Computed values

| Crystal | Symmetry | Case | Method | Remark | Result | experimental value |
|---|---|---|---|---|---|---|
| ordered Pb2Ge1.5Si1.5 | Imm2 | - | MACE-MPA-0 (machine-learned potential) | - | G_H 10.34 GPa; Young's modulus (Voigt–Reuss–Hill average) 28.76 GPa; ν_VRH 0.391; polycrystalline longitudinal elastic wave velocity v_l 2.988 km/s; polycrystalline transverse sound velocity 1.265 km/s; θ_D from the mean sound velocity 138.5 K | - |
| chalcopyrite ZnSnAs2 | - | - | SOGGA11 | - | G_H 24.86 GPa; Young's modulus (Voigt–Reuss–Hill average) 65.73 GPa; elastic stiffness constant C11 81.40 GPa; elastic stiffness constant C12 51.63 GPa; elastic stiffness constant C13 50.89 GPa; elastic stiffness constant C33 84.65 GPa | Young's modulus 97.7 GPa |
| Sc4Cu4O4SSe3 | P4mm | - | PBEsol | - | G_H 36.44 GPa; Young's modulus (Voigt–Reuss–Hill average) 97.80 GPa; elastic stiffness constant C11 197.5 GPa; elastic stiffness constant C12 76.41 GPa; elastic stiffness constant C13 64.12 GPa | - |
| Cd5HgSSe5 | R3 | - | PET-MAD-S 1.6 (machine-learned potential) | - | G_H 14.34 GPa; Young's modulus (Voigt–Reuss–Hill average) 39.22 GPa; elastic stiffness constant C11 69.82 GPa; elastic stiffness constant C12 41.28 GPa; elastic stiffness constant C13 35.78 GPa; elastic stiffness constant C33 78.40 GPa | - |
| IrCo2RuSi4 | Pmmm | - | PET-OMat-S (machine-learned potential) | - | G_H 63.84 GPa; Young's modulus (Voigt–Reuss–Hill average) 174.6 GPa; ν_VRH 0.367; polycrystalline longitudinal elastic wave velocity v_l 5.811 km/s; polycrystalline transverse sound velocity 2.663 km/s; θ_D from the mean sound velocity 389.5 K | - |
| Ag5Al3 | P3m1 | - | EAM (force field) | - | G_H 28.26 GPa; Young's modulus (Voigt–Reuss–Hill average) 77.27 GPa; elastic stiffness constant C11 148.8 GPa; elastic stiffness constant C12 86.28 GPa; elastic stiffness constant C13 65.05 GPa; elastic stiffness constant C33 144.8 GPa | - |
| Bi2InS4Cl | C2/m | - | PBEsol | - | G_H 29.11 GPa; Young's modulus (Voigt–Reuss–Hill average) 74.05 GPa; ν_VRH 0.272; polycrystalline longitudinal elastic wave velocity v_l 3.813 km/s; polycrystalline transverse sound velocity 2.134 km/s | - |
| Ga2Al5P7 | Imm2 | - | PET-OMat-S (machine-learned potential) | - | G_H 48.15 GPa; Young's modulus (Voigt–Reuss–Hill average) 120.3 GPa; ν_VRH 0.249; empirically predicted hardness H_V 7.270 GPa; polycrystalline longitudinal elastic wave velocity v_l 7.188 km/s; polycrystalline transverse sound velocity 4.154 km/s | - |
| Rh2Ni3 | Immm | - | PET-OMat-S (machine-learned potential) | - | G_H 92.97 GPa; Young's modulus (Voigt–Reuss–Hill average) 240.9 GPa; ν_VRH 0.296; polycrystalline longitudinal elastic wave velocity v_l 5.554 km/s; polycrystalline transverse sound velocity 2.992 km/s; θ_D from the mean sound velocity 431.8 K | - |
| Mg4SnSe2Te3 | R3m | - | PET-OMAD-S (machine-learned potential) | - | G_H 29.73 GPa; Young's modulus (Voigt–Reuss–Hill average) 74.91 GPa; elastic stiffness constant C11 87.68 GPa; elastic stiffness constant C12 31.27 GPa; elastic stiffness constant C13 35.52 GPa; elastic stiffness constant C33 88.04 GPa | - |
| BaMoPO6 | P312 | - | PBEsol | - | G_H 44.33 GPa; Young's modulus (Voigt–Reuss–Hill average) 117.9 GPa; elastic stiffness constant C11 252.3 GPa; elastic stiffness constant C12 140.9 GPa; elastic stiffness constant C13 55.30 GPa; elastic stiffness constant C33 129.2 GPa | - |
| TiZrMo2Si2 | I4mm | - | MACE-MPA-0 (machine-learned potential) | - | G_H 59.16 GPa; Young's modulus (Voigt–Reuss–Hill average) 161.9 GPa; elastic stiffness constant C11 249.9 GPa; elastic stiffness constant C12 232.1 GPa; elastic stiffness constant C13 133.9 GPa; elastic stiffness constant C33 338.9 GPa | - |
| In4GaP2Sb3 | R3m | - | PET-OMat-S (machine-learned potential) | - | G_H 21.99 GPa; Young's modulus (Voigt–Reuss–Hill average) 56.45 GPa; elastic stiffness constant C11 75.22 GPa; elastic stiffness constant C12 28.32 GPa; elastic stiffness constant C13 24.76 GPa; elastic stiffness constant C33 84.95 GPa | - |
| Ga6AlP3Sb4 | R3m | - | PET-OMAD-S (machine-learned potential) | - | G_H 30.02 GPa; Young's modulus (Voigt–Reuss–Hill average) 76.95 GPa; elastic stiffness constant C11 100.9 GPa; elastic stiffness constant C12 37.30 GPa; elastic stiffness constant C13 33.70 GPa; elastic stiffness constant C33 118.6 GPa | - |
| Li4B4TeSSe6 | P1 | - | PET-OMAD-S (machine-learned potential) | - | G_H 27.61 GPa; Young's modulus (Voigt–Reuss–Hill average) 70.50 GPa; ν_VRH 0.277; polycrystalline longitudinal elastic wave velocity v_l 4.630 km/s; polycrystalline transverse sound velocity 2.573 km/s; θ_D from the mean sound velocity 328.4 K | - |
| Bi2SO6 | C2/c | - | MACE-MPA-0+D3(BJ) (machine-learned potential) | - | G_H 42.69 GPa; Young's modulus (Voigt–Reuss–Hill average) 115.7 GPa; ν_VRH 0.355; polycrystalline longitudinal elastic wave velocity v_l 4.926 km/s; polycrystalline transverse sound velocity 2.334 km/s; θ_D from the mean sound velocity 333.7 K | - |
| Sr2Ge | Fm-3m | - | r2SCAN | - | G_H 19.26 GPa; Young's modulus (Voigt–Reuss–Hill average) 47.61 GPa; elastic stiffness constant C11 69.09 GPa; elastic stiffness constant C12 10.46 GPa; elastic stiffness constant C44 14.45 GPa; maximum zone-centre vibrational frequency of the computational cell 152.8 cm⁻¹ | - |
| PdHgIn4 | P4/mmm | same cell size and shape as PdZnIn4 | PET-OMat-S (machine-learned potential) | - | G_H 11.13 GPa; Young's modulus (Voigt–Reuss–Hill average) 31.79 GPa; elastic stiffness constant C11 95.60 GPa; elastic stiffness constant C12 64.18 GPa; elastic stiffness constant C13 62.45 GPa; elastic stiffness constant C33 93.13 GPa | - |
| ordered Hf0.5Ti0.5O2 | Cmmm | - | PBEsol | - | G_H 109.4 GPa; Young's modulus (Voigt–Reuss–Hill average) 283.2 GPa; ν_VRH 0.294; polycrystalline longitudinal elastic wave velocity v_l 7.279 km/s; polycrystalline transverse sound velocity 3.929 km/s | - |
| FeCoPtNi5 | Pmm2 | - | PET-OMat-S (machine-learned potential) | - | G_H 90.60 GPa; Young's modulus (Voigt–Reuss–Hill average) 234.9 GPa; ν_VRH 0.297; polycrystalline longitudinal elastic wave velocity v_l 5.381 km/s; polycrystalline transverse sound velocity 2.894 km/s; θ_D from the mean sound velocity 425.2 K | - |
| Ba2SrIn2As3P | Cm | - | PBEsol | - | G_H 20.86 GPa; Young's modulus (Voigt–Reuss–Hill average) 53.61 GPa; maximum zone-centre vibrational frequency of the computational cell 238.7 cm⁻¹; ΔH_mix relative to Ba2SrIn2As4 (C2/m) and Ba2SrIn2P4 (C2/m) 4.387 meV/atom; ν_VRH 0.285; polycrystalline longitudinal elastic wave velocity v_l 3.562 km/s | - |
| Zr2CN | Pmmn | 2:2 superlattice | PET-MAD-S 1.6 (machine-learned potential) | - | G_H 158.2 GPa; Young's modulus (Voigt–Reuss–Hill average) 381.9 GPa; ν_VRH 0.207; polycrystalline longitudinal elastic wave velocity v_l 7.898 km/s; polycrystalline transverse sound velocity 4.802 km/s; θ_D from the mean sound velocity 678.5 K | - |
| MnFeIr4Co2 | Pmmm | 1 + 1 superlattice | r2SCAN+rVV10 | doubtful | G_H 137.8 GPa; Young's modulus (Voigt–Reuss–Hill average) 300.8 GPa; orbital part of the moment on the most strongly magnetic element 0.068 μ_B; ν_VRH 0.091; polycrystalline longitudinal elastic wave velocity v_l 4.339 km/s; polycrystalline transverse sound velocity 2.910 km/s | - |
| ordered Cs1.5K0.5S | P-4m2 | - | SevenNet-l3i5+D3(BJ) (machine-learned potential) | - | G_H 4.76 GPa; Young's modulus (Voigt–Reuss–Hill average) 12.98 GPa; elastic stiffness constant C11 22.48 GPa; elastic stiffness constant C12 16.24 GPa; elastic stiffness constant C13 9.55 GPa; elastic stiffness constant C33 28.78 GPa | - |
| HfZrRuZn | I4/mmm | - | PET-MAD-S 1.6 (machine-learned potential) | - | G_H 41.68 GPa; Young's modulus (Voigt–Reuss–Hill average) 112.7 GPa; elastic stiffness constant C11 180.6 GPa; elastic stiffness constant C12 97.52 GPa; elastic stiffness constant C13 107.2 GPa; elastic stiffness constant C33 153.7 GPa | - |
| Fe10CoPd | P-1 | - | PET-OMat-S (machine-learned potential) | - | G_H 72.91 GPa; Young's modulus (Voigt–Reuss–Hill average) 190.1 GPa; ν_VRH 0.303; polycrystalline longitudinal elastic wave velocity v_l 5.563 km/s; polycrystalline transverse sound velocity 2.955 km/s; θ_D from the mean sound velocity 429.5 K | - |
| Sc5S6 | C2/m | - | PET-OMat-S (machine-learned potential) | - | G_H 52.65 GPa; Young's modulus (Voigt–Reuss–Hill average) 129.7 GPa; ν_VRH 0.232; polycrystalline longitudinal elastic wave velocity v_l 6.762 km/s; polycrystalline transverse sound velocity 3.997 km/s; θ_D from the mean sound velocity 493.1 K | - |
| Ta2P3 | P-6m2 | - | PET-MAD-S 1.6 (machine-learned potential) | - | G_H 87.61 GPa; Young's modulus (Voigt–Reuss–Hill average) 219.2 GPa; elastic stiffness constant C11 223.9 GPa; elastic stiffness constant C12 52.84 GPa; elastic stiffness constant C13 112.6 GPa; elastic stiffness constant C33 409.4 GPa | - |
| RbMgLiTe2 | I-4m2 | - | PBEsol | - | G_H 10.57 GPa; Young's modulus (Voigt–Reuss–Hill average) 26.88 GPa; elastic stiffness constant C11 44.87 GPa; elastic stiffness constant C12 7.45 GPa; elastic stiffness constant C13 10.44 GPa | - |
| VFe2Ge | I4/mmm | - | PET-OMat-S (machine-learned potential) | - | G_H 85.07 GPa; Young's modulus (Voigt–Reuss–Hill average) 227.2 GPa; elastic stiffness constant C11 341.2 GPa; elastic stiffness constant C12 179.0 GPa; elastic stiffness constant C13 181.1 GPa; elastic stiffness constant C33 311.2 GPa | - |
| purple plague (AuAl2) | Fm-3m | - | SevenNet-l3i5 (machine-learned potential) | - | G_H 20.96 GPa; Young's modulus (Voigt–Reuss–Hill average) 58.88 GPa; elastic stiffness constant C11 124.0 GPa; elastic stiffness constant C12 92.06 GPa; elastic stiffness constant C44 25.17 GPa; ν_VRH 0.404 | - |
| Rb2CdZnF6 | Fm-3m | - | PBEsol | - | G_H 29.96 GPa; Young's modulus (Voigt–Reuss–Hill average) 78.81 GPa; elastic stiffness constant C11 125.0 GPa; elastic stiffness constant C12 44.25 GPa; elastic stiffness constant C44 24.50 GPa | - |